| compound | space group | theory | average interband dielectric loss factor ε″ over the 800–2500 nm band |
|---|---|---|---|
| Ru6NiNb5 | Immm, no. 71 | DFT-r2SCAN | 43 |
| SrRhAlSi2 | I-4m2 | DFT-r2SCAN | 22 |
| RuTm2B6 | Pbam, no. 55 | DFT-r2SCAN | 11 |
| TiW4B6 | Cmmm | DFT-r2SCAN | 54 |
| Sr2IrAuC | P4/mmm | DFT-r2SCAN | 5.8 |
| Bi4Rh6Mg | P-6m2, no. 187 | DFT-r2SCAN | 33 |
| ScZr2SnC | P4/mmm | DFT-r2SCAN | 20 |
| Ni6YP4 | P-6m2, no. 187 | DFT-r2SCAN | 39 |
| NbZrC2 | R-3m, no. 166 | DFT-r2SCAN | 16 |
| Al5Ta | P6322, no. 182 | DFT-r2SCAN | 36 |
| GaMn2Hf3 | P4/mmm, no. 123 | DFT-r2SCAN | 18 |
| Pt3Sc2Si5 | Ibam, no. 72 | DFT-r2SCAN | 29 |
| Zn2Au2Pd5 | C2/m, no. 12 | DFT-r2SCAN | 39 |
| InPd5Te | P4/mmm, no. 123 | DFT-r2SCAN | 45 |
| V2NiPd | P4/mmm | DFT-r2SCAN | 43 |
| CuSrSi3 | I4mm, no. 107 | DFT-r2SCAN | 20 |
| SnAl5Ca4Sr | P-6m2, no. 187 | DFT-r2SCAN | 29 |
| Ta2TiP | Cmcm, no. 63 | DFT-r2SCAN | 35 |
| IrTiLa | P4/nmm, no. 129 | DFT-r2SCAN | 24 |
| ThGeSe | I4/mmm, no. 139 | DFT-r2SCAN | 5.0 |
| Pd6MgAs2 | C2/m, no. 12 | DFT-r2SCAN | 42 |
| V3Mn2 | P4/mmm | DFT-r2SCAN | 39 |
| CeRh | Cmcm | DFT-r2SCAN | 35 |
| ScHf2Ni3 | P4/mmm | DFT-r2SCAN | 28 |